Computed values

r2SCAN gives the (101) surface of SrMgSn (space group Pnma) (ending in SrSn over Sr) an isotropic part of the surface stress tensor (positive for tension) of 0.4 N/m.

r2SCAN+rVV10 predicts that Br3H4NSn (space group Pnma, no. 62) has a theoretical density of 3.80 g/cm^3, an energy relative to the most stable decomposition products of 4 meV per atom and a cohesive energy per atom of 3.12 eV atom⁻¹.

r2SCAN gives In3IrPtY3 (space group P-6, no. 174) an incompressibility of 89 GPa.

PET-MAD-S 1.6 (machine-learned potential) gives HgPtSr2 (space group R3m, no. 160) (remark: without LO-TO splitting) a highest-frequency Γ mode without LO–TO splitting of 135 1/cm.

r2SCAN gives Nb4O11Sr (space group P6_322, no. 182) an n-type DOS effective mass of 7.8 m_e, an effective density of states at the conduction band edge at 300 K of 5.5e+20 per cm³, an energy separation between the two lowest conduction bands of 0.00 eV, a hole effective mass of 3.5 m_e, a hole DOS mass m_dh of 4.1 m_e and a N_v at 300 K of 2.1e+20 per cm³.

r2SCAN predicts that CoNiIr2 (space group C2/m) has an unscreened Drude plasma frequency ħω_p of 6.88 eV, a smallest principal Drude plasma energy ħω_p of 5.66 eV, a −ε_1/ε_2 at 633 nm of 0.60, a solar absorptivity of the opaque material of 26 %, a visible light transmittance of a 10 nm film of 15 % and a spectral width of the indefinite-permittivity range of 0.00 eV.

PBEsol gives TlSbTe2 (space group R3m) a lowest optical phonon frequency at Γ (imaginary shown as negative) of 47.85 1/cm.

r2SCAN+rVV10 gives ScSe3Si (space group R-3, no. 148) an E above hull of 0.0 meV per atom, a cohesive energy per atom of 4.64 eV atom⁻¹ and a theoretical density of 4.24 g/cm^3.